Calculated properties

Mg$_2$V$_2$O$_7$ (C2/m, #12) was studied in r²SCAN, where its hole eff. mass (directional harmonic avg.) equals 2.089 m_0, its Voigt–Reuss–Hill shear modulus equals 48.26 GPa, its polycrystalline Young's modulus (Hill) equals 127.7 GPa, its Poisson's ratio ν$_H$ in the Hill approximation equals 0.323 and its longitudinal sound speed in the polycrystalline material equals 7.479 km s⁻¹. KReF5 (C2/c) was studied in r²SCAN, where its volume equals 19 Å^3/atom. Sr$_6$Ca$_2$Mg (P4$_2$/mnm, #136) was studied in r²SCAN, where its logarithmic derivative of the magnetic moment with respect to volume equals 2.09 and its bulk modulus of elasticity equals 13.4 GPa. TaSe2 (P-6m2) was studied in r2SCAN+rVV10, where its percent expansion of the a axis for 1% volume expansion equals 0.13 and its % change in c per 1% change in cell volume equals 0.74. Within r²SCAN, ZrMn2Ni9 (P4/mmm) is found to have a wavelength of the dip in R(λ) of 720 nm and a reflectance at the dip minimum of 55 %. ScFeRh4Ga2 (P4/mmm) was studied in r²SCAN, where its mean Bader charge on scandium atoms equals 1.57 e, its mean Bader charge on iron atoms equals 0.73 e, its mean Bader charge on rhodium atoms equals -0.79 e and its mean Bader charge on gallium atoms equals 0.44 e. a (10$\bar{1}$2)-oriented RbPbIO$_6$ surface (P6$_3$22, #182) (O termination above O, from the bulk band edges) was studied in r²SCAN, where its surface ionization energy equals 7.2 eV. ZrNb$_3$C$_4$ (Cmmm, #65) was studied in r²SCAN, where its CIE L* equals 66, its CIELAB a* (+ red, − green) equals 6, its b* value equals 3 and its chroma C* equals 7. Within r²SCAN, Cd$_2$ZrO$_4$ (Imma, #74) is found to have a minimum optical phonon frequency ω$_{min}$ at the Γ point (imaginary modes negative) of 48.25 cm^-1, an average ε$_∞$ of 4.370 and a long-wavelength refractive index n$_∞$ averaged over polarisation directions of 2.090. Within r²SCAN, a (100)-oriented ZrTa$_2$C surface (Cmmm, #65) (ZrTa$_2$C termination above ZrTa$_2$C) is found to have a direction-averaged surface stress (tensile positive) of 2.0 N/m. YCu$_5$ on top of In$_2$AsP(001) was studied in r2SCAN with HSE06 band edges (remark: this method failed its lab check), where its Φ$_{Bn}$ equals -0.07 eV and its Φ$_{Bp}$ equals 0.82 eV. Ni$_2$F$_5$ (C2/m, #12) was studied in r2SCAN+U (remark: has imaginary modes; may be too low, without LO-TO splitting), where its highest phonon frequency ω$_{max}$ equals 777 cm^-1.